DFT results

| formula | space group | method | magnetization M [μB per atom] |
|---|---|---|---|
| NiPt$_5$Zn$_4$ | P4/mmm, tetragonal | r²SCAN | 0.11 |
| Ag$_3$As$_2$MgO$_8$ | P1, triclinic | r²SCAN | 0.07 |
| fluorite-type titanium hydride | - | revTPSS | 0.00 |
| MgFe4Sn6 | I-42m | r²SCAN+rVV10 | 0.77 |
| CoGdOsSi$_2$ | I$\bar{4}$m2, tetragonal | r²SCAN | 0.00 |
| Ba$_2$PuS$_5$Zn | Cmc2$_1$, orthorhombic | r²SCAN+rVV10 | 0.44 |
| As$_3$Co$_4$Eu | P4/mmm, tetragonal | PBEsol+SOC | 0.86 |
| CoCd2Na3O6 | C2/m | r²SCAN+U | 0.00 |
| Bi$_2$CeNi$_2$Sc | P$\bar{4}$m2, tetragonal | PBEsol+SOC | 0.14 |
| CoZr$_3$ | Cmcm, orthorhombic | r²SCAN | 0.00 |
| Fe2Ge3 | P-4c2 | revPBE | 0.00 |
| MnSi$_3$V$_{12}$ | Pmmm, orthorhombic | r²SCAN | 0.06 |